Simulation summary

Within DFT-r2SCAN, InAm2SbO7 (Imma) is found to have a hole mass (along b) of 1.2 m_e, a hole mass (along c) of 5.3 m_e and a hole mass (along a) of 10 m_e.
Within DFT-r2SCAN, Rb6AmO6 (R-3) is found to have a hole mass (in the ab plane) of 8.5 m_e and a hole mass (along c) of 16 m_e.
Within DFT-r2SCAN, Li2Ga3SbO8 (R-3m) is found to have a hole mass (in the ab plane) of 2.9 m_e and a hole mass (along c) of 18 m_e.
YCd4O(BO3)3 (Cm) was studied in DFT-r2SCAN, where its hole mass (along b) equals 2.1 m_e, its hole mass (at 28° from the normal to the ab plane) equals 2.4 m_e and its hole mass (at 6° from [10−1]) equals 12 m_e.
Within DFT-r2SCAN, KTe2O6 (C2/m) is found to have a hole mass (at 3° from the normal to the bc plane) of 3.0 m_e, a hole mass (at 3° from c) of 8.0 m_e and a hole mass (along b) of 12 m_e.
Within r2SCAN+rVV10, Ba5Ge2Te2 (Cmce) is found to have a hole mass (along c) of 0.31 m_e and a hole mass (along b) of 0.32 m_e.
ZrTa(PO4)3 (R3c) was studied in DFT-r2SCAN, where its hole mass (in the ab plane) equals 6.2 m_e and its hole mass (along c) equals 5.4 m_e.
Within r2SCAN+rVV10, HgInGaTe4 (I-4) is found to have a hole mass (in the ab plane) of 0.46 m_e and a hole mass (along c) of 0.53 m_e.
Y2MoO3(SeO3)3 (P-1) was studied in DFT-r2SCAN, where its hole mass (at 31° from the normal to the ac plane) equals 3.9 m_e, its hole mass (at 32° from the normal to the bc plane) equals 7.2 m_e and its hole mass (at 45° from c) equals 8.1 m_e.
BiFeO4 (Cmmm) was studied in r2SCAN+U, where its hole mass (along a) equals 0.96 m_e, its hole mass (along c) equals 1.9 m_e and its hole mass (along b) equals 3.2 m_e.
Within DFT-r2SCAN, Ag2Mo2O5(SeO3)2 (C2/c) is found to have a hole mass (normal to the ab plane) of 3.3 m_e, a hole mass (along b) of 11 m_e and a hole mass (along a) of 16 m_e.
Within r2SCAN+rVV10, Na3LiTh2Se6 (C2/m) is found to have a hole mass (at 15° from the normal to the bc plane) of 2.2 m_e, a hole mass (along b) of 2.2 m_e and a hole mass (at 15° from c) of 2.8 m_e.
Within r2SCAN+rVV10, KLiInBr3 (P21/m) is found to have a hole mass (along b) of 5.3 m_e, a hole mass (at 7° from [101]) of 9.1 m_e and a hole mass (at 7° from [10−1]) of 39 m_e.
BiCuP2Se6 (P-31c) was studied in r2SCAN+rVV10, where its hole mass (in the ab plane) equals 1.6 m_e and its hole mass (along c) equals 1.7 m_e.
Within DFT-r2SCAN, CeCoH6 (R-3m) is found to have a hole mass (in the ab plane) of 37 m_e and a hole mass (along c) of 27 m_e.
C16H12CoN2O6 (P21/c) was studied in r2SCAN+rVV10, where its hole mass (along c) equals 8.6 m_e and its hole mass (along b) equals 8.7 m_e.
Within r2SCAN+rVV10, C14H14O7Zn (P21) is found to have a hole mass (along b) of 2.2 m_e and a hole mass (along a) of 4.7 m_e.
Within r2SCAN+U, BeCr2O4 (Pnma) is found to have a hole mass (along b) of 6.7 m_e, a hole mass (along c) of 14 m_e and a hole mass (along a) of 44 m_e.
Within DFT-r2SCAN, Sc2Pd2BiSb (Pm) is found to have a hole mass (along b) of 0.33 m_e, a hole mass (at 14° from the normal to the bc plane) of 0.34 m_e and a hole mass (at 14° from c) of 0.37 m_e.
K3TaPo2Se2 (Fmm2) was studied in r2SCAN+rVV10, where its hole mass (along b) equals 0.43 m_e, its hole mass (along c) equals 0.63 m_e and its hole mass (along a) equals 3.2 m_e.
Within DFT-r2SCAN, Ca2RuF8 (C2/m) is found to have a hole mass (along b) of 39 m_e.
Na3Er3ThTe8 (R-3m) was studied in r2SCAN+rVV10, where its hole mass (in the ab plane) equals 0.45 m_e and its hole mass (along c) equals 3.3 m_e.
Li2PdRhF8 (Cmmm) was studied in DFT-r2SCAN, where its hole mass (along a) equals 6.6 m_e and its hole mass (along c) equals 43 m_e.
LiH4IO6·H2O (P-1) was studied in r2SCAN+rVV10, where its hole mass (at 9° from [110]) equals 1.8 m_e, its hole mass (at 11° from [011]) equals 9.7 m_e and its hole mass (at 7° from [1−11]) equals 11 m_e.
Within r2SCAN+rVV10, BaMgSnS4 (Fdd2) is found to have a hole mass (along b) of 0.83 m_e, a hole mass (along c) of 3.1 m_e and a hole mass (along a) of 4.1 m_e.
Within DFT-r2SCAN, RuOF (P42/m) is found to have a hole mass (in the ab plane) of 9.2 m_e and a hole mass (along c) of 2.2 m_e.
Within r2SCAN+rVV10, K2CaCu2Cl6 (C2/m) is found to have a hole mass (along b) of 1.8 m_e, a hole mass (at 11° from a) of 8.1 m_e and a hole mass (at 11° from the normal to the ab plane) of 44 m_e.
LiGaBr4 (P21/c) was studied in r2SCAN+rVV10, where its hole mass (along b) equals 2.4 m_e, its hole mass (at 12° from the normal to the bc plane) equals 6.1 m_e and its hole mass (at 12° from c) equals 10 m_e.
Within DFT-r2SCAN, LaB2O4Cl (P-1) is found to have a hole mass (at 8° from the normal to the ac plane) of 0.98 m_e and a hole mass (along a) of 9.1 m_e.
zavaritskite (BiOF) was studied in DFT-r2SCAN, where its hole mass (in the ab plane) equals 5.6 m_e and its hole mass (along c) equals 1.2 m_e.
Within DFT-r2SCAN, TlCdAlF6 (Imma) is found to have a hole mass (along b) of 3.3 m_e, a hole mass (along a) of 12 m_e and a hole mass (along c) of 14 m_e.
NaCaBiBr6 (P-31c) was studied in r2SCAN+rVV10, where its hole mass (in the ab plane) equals 5.2 m_e and its hole mass (along c) equals 7.9 m_e.